First-principles data

Crystal & Symmetry & Case & Functional & Remark & Result \\
\hline
SrBiVO5 & P-1 & holes & HSE06 with spin–orbit coupling & - & S at carrier concentration 1e+18 cm⁻³ and T = 900 K 745 uV/K; S at carrier concentration 1e+19 cm⁻³ and T = 900 K 547 uV/K; S at carrier concentration 1e+20 cm⁻³ and T = 900 K 349 uV/K; S at carrier concentration 1e+21 cm⁻³ and T = 900 K 152 uV/K \\
amorphous Ga2O3–In2O3 (62 mol% Ga2O3, 38 mol% In2O3) & - & - & r2SCAN+rVV10 & a learned potential made the glass & optical dielectric constant 3.92; relative permittivity ε_r (static) 14.0 \\
Zn2GeO4 & R-3 & - & r2SCAN & - & EFG V_zz (Ge) 1.84 ×10²¹ V/m²; (V_xx − V_yy)/V_zz at the Ge site 0.61; absolute value of eQV_zz/h at the germanium nucleus 8.70 MHz; max. NQR freq. (Ge) 1.40 MHz \\
AlMn4Nb & F-43m & - & r2SCAN & - & CIELAB lightness 83; a* (CIELAB colour) 1; colour coordinate b* 3; chroma C* 3 \\
C7H6Cl2N2O & P21/c & - & r2SCAN+rVV10 & - & electron effective mass m_n* (density of states) 5.4 m_e; 300 K effective density of conduction-band states N_C 3.2e+20 cm⁻³; energy offset of the second conduction band from the first 0.00 eV; hole eff. mass 9.4 m_e; DOS effective mass m*_DOS (holes) 9.8 m_e; N_v at room temperature 7.6e+20 cm⁻³ \\
O12P3Te2 & R-3 & - & HSE06 & - & largest unsigned sphere-projected magnetic moment among tellurium sites 0.15 μ_B \\
MgMnSe2 & P4/mmm & - & r2SCAN & - & energy above hull (E_hull) 26 meV per atom; atomization energy per atom 3.68 eV/atom; crystal density 4.87 g/cm^3 \\
Ca2GaVO6 & P21/c & - & r2SCAN & - & EFG V_zz (Ca) -1.95 ×10²¹ V/m²; (V_xx − V_yy)/V_zz at the Ca site 0.65; absolute value of eQV_zz/h at the calcium nucleus 1.92 MHz; max. NQR freq. (Ca) 0.394 MHz; EFG V_zz (Ga) -0.50 ×10²¹ V/m²; (V_xx − V_yy)/V_zz at the Ga site 0.43 \\
Sr5GeAs2 & Pna21 & no spin & r2SCAN & - & crystal density 4.14 g/cm^3; atomization energy per atom 3.38 eV/atom; density of states at the Fermi level 0.005 per eV per atom \\
B4H16LiY & P-42m & - & r2SCAN and r2SCAN+rVV10 & - & static dielectric constant ε_0 4.0 \\
ScInS2 & R3m & - & HSE06 with spin–orbit coupling & - & intrinsic electrical conductivity in the a direction divided by the relaxation time at 600 K 0.0011 ×10¹⁸ per Ω m s; intrinsic electrical conductivity in the a direction divided by the relaxation time at 900 K 0.037 ×10¹⁸ per Ω m s; intrinsic electrical conductivity in the c direction divided by the relaxation time at 600 K 0.0026 ×10¹⁸ per Ω m s; intrinsic electrical conductivity in the c direction divided by the relaxation time at 900 K 0.081 ×10¹⁸ per Ω m s \\
Rh2MnGa & Fm-3m & - & r2SCAN & - & energy above hull (E_hull) 0.0 meV per atom; crystal density 10.04 g/cm^3 \\
In2Pd3Pt & Cmmm & - & r2SCAN & - & free-carrier plasma frequency 4.80 eV; Fermi velocity v_F (rms) 6.90 ×10⁵ m/s; product of resistivity and mean free path 15.5 ×10⁻¹⁶ Ω m²; smallest principal plasma frequency 4.15 eV; highest plasma frequency ω_p in any direction 5.70 eV; ρ_0λ along the best axis 11.7 ×10⁻¹⁶ Ω m² \\
NbSe4Ti & C2/m & - & r2SCAN+rVV10 & - & free-carrier plasma frequency 3.39 eV; Fermi velocity v_F (rms) 4.83 ×10⁵ m/s; product of resistivity and mean free path 21.2 ×10⁻¹⁶ Ω m²; smallest principal plasma frequency 1.32 eV; highest plasma frequency ω_p in any direction 4.22 eV; ρ_0λ along the best axis 13.8 ×10⁻¹⁶ Ω m² \\
BaCrP2O7 & P-1 & - & r2SCAN+U & - & EFG V_zz (Ba) -9.05 ×10²¹ V/m²; (V_xx − V_yy)/V_zz at the Ba site 0.61; absolute value of eQV_zz/h at the barium nucleus 51.7 MHz; max. NQR freq. (Ba) 27.4 MHz; EFG V_zz (Cr) -1.63 ×10²¹ V/m²; (V_xx − V_yy)/V_zz at the Cr site 0.48 \\
Ir3Zr7 & P6_3mc & - & r2SCAN & - & CIELAB lightness 80; a* (CIELAB colour) 0.00; colour coordinate b* 5; chroma C* 5 \\
CoNi6Pd & P4/mmm & - & r2SCAN & - & absorption cross section per particle volume (C_abs/V) for a small sphere immersed in water, 400 to 700 nm 14 μm²/μm³; absorption cross section per particle volume (C_abs/V) for a small sphere immersed in water, 700 to 1350 nm 3.2 μm²/μm³ \\
m-B3Ni4 & - & at 600 K & r2SCAN & - & cubic force at classical thermal amplitudes (% of harmonic) 24; % of heat-carrying phonon scattering from 4ph processes 11; Wigner coherence term as a percentage of total κ_L 14 \\
BeCu2GeSe4 & I-42m & - & HSE06 & - & mean atomic volume 20.5 Å3/atom \\
In3Al4P2As5 & Cm & - & HSE06 & - & calculated E_g 1.93 eV \\
Ga8Pd3Y3 & C2/m & - & r2SCAN & - & occupation n_4p per Ga atom 2.2; occupied Ga 4p band center relative to the Fermi level -3.45 eV \\
As3Ge2Si & C2/m & carbon-on-arsenic substitution (C_As), site 4i at 0.04 0 0.33, in the growth that favours it most & r2SCAN+rVV10 with HSE06 band edges & - & E_form at the VBM (q = 0) 2.90 eV; E_form at the VBM (q = -1) 2.94 eV \\
PbZnTe2 & P3m1 & sheet, 1 layer & r2SCAN+D3(BJ) & - & energy of cleavage 0.26 J m⁻² \\
Ba2Rh3Sn & R-3m & - & r2SCAN & - & C11 133 GPa; C12 45.8 GPa; C13 67.5 GPa; C33 172 GPa; C44 25.3 GPa; C14 5.4 GPa \\